Computed values

* Os4TaTi5 (P4/mmm): r²SCAN hull distance 16 meV atom⁻¹, cohesive energy (E_coh) 7.03 eV/atom, density of states at the Fermi level 0.45 per eV per atom, bare Sommerfeld coefficient 10.5 mJ/(mol K²), density ρ 12.94 g/cm³, DFT+SOC formation energy -0.635 eV/atom
* CaBa4Sb3O12 (Im-3m): r²SCAN hull distance 45 meV atom⁻¹, cohesive energy (E_coh) 5.06 eV/atom, density of states at the Fermi level 0.10 per eV per atom, bare Sommerfeld coefficient 4.8 mJ/(mol K²), density ρ 6.43 g/cm³, DFT+SOC formation energy -2.456 eV/atom
* FeMnCr (P3m1): r²SCAN hull distance 186 meV atom⁻¹, cohesive energy (E_coh) 3.61 eV/atom, density of states at the Fermi level 0.66 per eV per atom, bare Sommerfeld coefficient 4.68 mJ/(mol K²), density ρ 7.26 g/cm³
* MgZr3Ti (C2/m): r²SCAN hull distance 57 meV atom⁻¹, cohesive energy (E_coh) 4.65 eV/atom, density of states at the Fermi level 0.83 per eV per atom, bare Sommerfeld coefficient 9.85 mJ/(mol K²), density ρ 5.25 g/cm³
* PtPdSr6 (Amm2): r²SCAN+rVV10 hull distance 19 meV atom⁻¹, cohesive energy (E_coh) 3.20 eV/atom, density of states at the Fermi level 0.44 per eV per atom, bare Sommerfeld coefficient 8.32 mJ/(mol K²), density ρ 4.52 g/cm³, DFT+SOC formation energy -0.401 eV/atom
* Bi3SbTe2 (C2/c): r²SCAN+rVV10 hull distance 105 meV atom⁻¹, cohesive energy (E_coh) 2.63 eV/atom, density of states at the Fermi level 0.64 per eV per atom, bare Sommerfeld coefficient 9.12 mJ/(mol K²), density ρ 8.52 g/cm³, DFT+SOC formation energy -0.063 eV/atom
* Hg5Se4S (R3m): r²SCAN+rVV10 hull distance 32 meV atom⁻¹, cohesive energy (E_coh) 1.98 eV/atom, density of states at the Fermi level 0.008 per eV per atom, bare Sommerfeld coefficient 0.19 mJ/(mol K²), density ρ 7.93 g/cm³, DFT+SOC formation energy -0.232 eV/atom
* W2Ca3N6 (I4/mmm): r²SCAN hull distance 0.0 meV atom⁻¹, cohesive energy (E_coh) 5.73 eV/atom, density of states at the Fermi level 0.08 per eV per atom, bare Sommerfeld coefficient 2.1 mJ/(mol K²), density ρ 6.39 g/cm³, DFT+SOC formation energy -1.092 eV/atom
* Ru6Nb5Ge (Immm): r²SCAN hull distance 24 meV atom⁻¹, cohesive energy (E_coh) 6.48 eV/atom, density of states at the Fermi level 0.76 per eV per atom, bare Sommerfeld coefficient 21.5 mJ/(mol K²), density ρ 10.3 g/cm³
* Ga2Pd4La3 (C2/m): r²SCAN hull distance 20 meV atom⁻¹, cohesive energy (E_coh) 4.63 eV/atom, density of states at the Fermi level 0.75 per eV per atom, bare Sommerfeld coefficient 15.84 mJ/(mol K²), density ρ 8.15 g/cm³
* Zr6B2CS3 (C2/m): r²SCAN hull distance 40 meV atom⁻¹, cohesive energy (E_coh) 6.65 eV/atom, density of states at the Fermi level 0.34 per eV per atom, bare Sommerfeld coefficient 9.6 mJ/(mol K²), density ρ 5.79 g/cm³
* Zr4PN2S (P-6m2): r²SCAN hull distance 96 meV atom⁻¹, cohesive energy (E_coh) 6.57 eV/atom, density of states at the Fermi level 0.40 per eV per atom, bare Sommerfeld coefficient 7.44 mJ/(mol K²), density ρ 6.28 g/cm³
* Zr3Au2In (P4/mmm): r²SCAN hull distance 45 meV atom⁻¹, cohesive energy (E_coh) 4.89 eV/atom, density of states at the Fermi level 0.80 per eV per atom, bare Sommerfeld coefficient 11.34 mJ/(mol K²), density ρ 10.65 g/cm³, DFT+SOC formation energy -0.525 eV/atom
* Tl2AgBa3 (Cmmm): r²SCAN hull distance 13 meV atom⁻¹, cohesive energy (E_coh) 2.62 eV/atom, density of states at the Fermi level 0.50 per eV per atom, bare Sommerfeld coefficient 7.08 mJ/(mol K²), density ρ 6.97 g/cm³, DFT+SOC formation energy -0.463 eV/atom
* Sr6IrAu (C2/m): r²SCAN+rVV10 hull distance 29 meV atom⁻¹, cohesive energy (E_coh) 3.16 eV/atom, density of states at the Fermi level 0.67 per eV per atom, bare Sommerfeld coefficient 12.56 mJ/(mol K²), density ρ 4.42 g/cm³, DFT+SOC formation energy -0.259 eV/atom
* ThCr2Si2-type Co2SrP2: r²SCAN hull distance 0.0 meV atom⁻¹, cohesive energy (E_coh) 4.45 eV/atom, density of states at the Fermi level 0.47 per eV per atom, bare Sommerfeld coefficient 5.60 mJ/(mol K²), density ρ 5.39 g/cm³ [measured: Sommerfeld coefficient = 39.6 mJ/(mol K²)]
* ZnGe14Si17 (Pm): r²SCAN hull distance 52 meV atom⁻¹, cohesive energy (E_coh) 4.17 eV/atom, density of states at the Fermi level 0.13 per eV per atom, bare Sommerfeld coefficient 9.9 mJ/(mol K²), density ρ 3.80 g/cm³
* RuFe5Ta6 (Cmmm): r²SCAN hull distance 46 meV atom⁻¹, cohesive energy (E_coh) 6.56 eV/atom, density of states at the Fermi level 0.63 per eV per atom, bare Sommerfeld coefficient 18.0 mJ/(mol K²), density ρ 13.86 g/cm³, DFT+SOC formation energy -0.130 eV/atom
* iridium (Ir) (R-3m): r²SCAN hull distance 181 meV atom⁻¹, cohesive energy (E_coh) 6.94 eV/atom, density of states at the Fermi level 0.82 per eV per atom, bare Sommerfeld coefficient 1.94 mJ/(mol K²), density ρ 21.53 g/cm³, DFT+SOC formation energy 0.172 eV/atom [measured: Ir (Fm-3m): cohesive energy = 6.94 eV per atom (0 K); Ir (fcc, Fm-3m): Sommerfeld coefficient = 3.1 mJ/(mol K²), density = 22420 kg/m³ (290 K)]
* Cu2NiMg (I4/mmm): r²SCAN hull distance 99 meV atom⁻¹, cohesive energy (E_coh) 3.55 eV/atom, density of states at the Fermi level 0.40 per eV per atom, bare Sommerfeld coefficient 3.76 mJ/(mol K²), density ρ 6.99 g/cm³
* Co3SrP2 (C2/m): r²SCAN hull distance 100 meV atom⁻¹, cohesive energy (E_coh) 4.40 eV/atom, density of states at the Fermi level 0.36 per eV per atom, bare Sommerfeld coefficient 5.04 mJ/(mol K²), density ρ 6.02 g/cm³
* Zr2W2C3 (C2/m): r²SCAN hull distance 37 meV atom⁻¹, cohesive energy (E_coh) 7.75 eV/atom, density of states at the Fermi level 0.38 per eV per atom, bare Sommerfeld coefficient 6.37 mJ/(mol K²), density ρ 10.59 g/cm³, DFT+SOC formation energy -0.576 eV/atom
* Sn7Pd2La3 (Cmmm): r²SCAN hull distance 10 meV atom⁻¹, cohesive energy (E_coh) 4.33 eV/atom, density of states at the Fermi level 0.33 per eV per atom, bare Sommerfeld coefficient 9.5 mJ/(mol K²), density ρ 7.74 g/cm³, DFT+SOC formation energy -0.758 eV/atom
* Pd3RhTi8 (P4/mmm): r²SCAN hull distance 4 meV atom⁻¹, cohesive energy (E_coh) 5.10 eV/atom, density of states at the Fermi level 0.61 per eV per atom, bare Sommerfeld coefficient 17.2 mJ/(mol K²), density ρ 7.07 g/cm³
* Bi2In6Co (P-62m): r²SCAN+rVV10 hull distance 100 meV atom⁻¹, cohesive energy (E_coh) 2.81 eV/atom, density of states at the Fermi level 0.51 per eV per atom, bare Sommerfeld coefficient 10.89 mJ/(mol K²), density ρ 8.58 g/cm³, DFT+SOC formation energy 0.081 eV/atom
* CuSc8Te3 (Pm): r²SCAN hull distance 10 meV atom⁻¹, cohesive energy (E_coh) 4.31 eV/atom, density of states at the Fermi level 0.84 per eV per atom, bare Sommerfeld coefficient 23.8 mJ/(mol K²), density ρ 4.83 g/cm³, DFT+SOC formation energy -0.731 eV/atom
* AlIr2TaLa (I-4m2): r²SCAN hull distance 13 meV atom⁻¹, cohesive energy (E_coh) 6.77 eV/atom, density of states at the Fermi level 1.20 per eV per atom, bare Sommerfeld coefficient 14.15 mJ/(mol K²), density ρ 12.17 g/cm³, DFT+SOC formation energy -0.830 eV/atom
* CaSr12Ba6 (R-3): r²SCAN hull distance 55 meV atom⁻¹, cohesive energy (E_coh) 1.84 eV/atom, density of states at the Fermi level 0.92 per eV per atom, bare Sommerfeld coefficient 41.0 mJ/(mol K²), density ρ 2.74 g/cm³
* SnCdSr (P6_3mc): r²SCAN hull distance 0.0 meV atom⁻¹, cohesive energy (E_coh) 2.67 eV/atom, density of states at the Fermi level 0.05 per eV per atom, bare Sommerfeld coefficient 0.36 mJ/(mol K²), density ρ 6.03 g/cm³, DFT+SOC formation energy -0.631 eV/atom
* PdBa6As2N (P2_1/c): r²SCAN+rVV10 hull distance 71 meV atom⁻¹, cohesive energy (E_coh) 3.80 eV/atom, density of states at the Fermi level 0.08 per eV per atom, bare Sommerfeld coefficient 1.9 mJ/(mol K²), density ρ 5.28 g/cm³
* Pt2MnCr (Pmmm): r²SCAN hull distance 30 meV atom⁻¹, cohesive energy (E_coh) 5.13 eV/atom, density of states at the Fermi level 0.53 per eV per atom, bare Sommerfeld coefficient 4.96 mJ/(mol K²), density ρ 14.24 g/cm³, DFT+SOC formation energy -0.597 eV/atom
* VCrTe4 (C2/m): r²SCAN+rVV10 hull distance 64 meV atom⁻¹, cohesive energy (E_coh) 3.52 eV/atom, density of states at the Fermi level 0.42 per eV per atom, bare Sommerfeld coefficient 5.94 mJ/(mol K²), density ρ 6.55 g/cm³, DFT+SOC formation energy -0.401 eV/atom